Simulation summary

## BiSb5Se3Te6 in Cm
PET-OMAD-S+D3(BJ) (machine-learned potential) results
unit-cell volume (Z = 2): 849.8 Å³
volume per atom: 28.33 Å³

## Y6Rh2Al5ZnGe4 in Amm2
PBEsol results
unit-cell volume (Z = 2): 690.1 Å³

## cesium azide in P4/mmm
SCAN results
unit-cell volume (Z = 1): 90.24 Å³
volume per atom: 22.56 Å³

## Ta4SnC2As in P-6m2
PBEsol results
unit-cell volume (8 atoms): 117.3 Å³
volume per atom: 14.67 Å³

## Ag5Al4 in Immm
EAM (force field) results
unit-cell volume: 301.3 Å³
number of formula units Z: 2
volume per atom: 16.74 Å³

## MgCd3O4 in Pm-3m
HSE06 results
unit-cell volume (8 atoms): 98.64 Å³

## vaesite (nickel disulfide)
r2SCAN+rVV10 results
unit-cell volume (12 atoms): 182.2 Å³

## Sc3InN4 in R-3m
AM05 results
unit-cell volume (hexagonal axes): 276.8 Å³
number of atoms in the cell: 24

## Mo4Fe25 in I-43m
r2SCAN results
unit-cell volume (Z = 2): 716.9 Å³

## Ge6H16O4P2 in P-1
rVV10 results
unit-cell volume: 373.0 Å³
number of atoms in the cell: 28

## BaGa2GeTe5 in Ima2
r2SCAN results
unit-cell volume: 1238 Å³
number of formula units Z: 4
volume per atom: 34.39 Å³

## PbHfS3 in Pnma
PBE results
unit-cell volume (Z = 4): 496.8 Å³

## SnPb2STe2 in Imm2
PET-MAD-S 1.6 (machine-learned potential) results
unit-cell volume (12 atoms): 377.5 Å³

## CdHg4Se4Te in Imm2
Stillinger-Weber (force field) results
unit-cell volume: 583.6 Å³
number of formula units Z: 2

## lawrencite (FeCl2) in R-3m
B3LYP results
unit-cell volume (hexagonal axes, 9 atoms): 300.3 Å³
volume per atom: 33.37 Å³

## MnCo2Ir in Cmcm
r2SCAN results
unit-cell volume (16 atoms): 203.2 Å³
volume per atom: 12.70 Å³

## cesium silver bismuth bromide in Fm-3m
PBE results
unit-cell volume (40 atoms): 1512 Å³
volume per atom: 37.81 Å³

## LiLaBi2 in P4/nmm
r2SCAN+rVV10 results
unit-cell volume (Z = 2): 225.9 Å³
volume per atom: 28.24 Å³

## Cu4AgSn in C2/m
r2SCAN results
unit-cell volume: 170.6 Å³
number of formula units Z: 2

## C2MgN2Se2 in P2_1/c
rVV10 results
unit-cell volume (Z = 2): 276.0 Å³

## CrVO4-type vanadium(III) phosphate
r2SCAN+U results
unit-cell volume: 258.2 Å³
number of formula units Z: 4
volume per atom: 10.76 Å³

## Ba24In16GaP31 in P1
HSEsol results
unit-cell volume: 2118 Å³
number of atoms in the cell: 72

## Fe6GaGe2 in P-62m
HSE06 results
remark: doubtful
unit-cell volume (Z = 1): 121.8 Å³

## Fe3CoB4 in Pm
PET-OMat-S (machine-learned potential) results
unit-cell volume: 63.27 Å³
number of formula units Z: 1
volume per atom: 7.909 Å³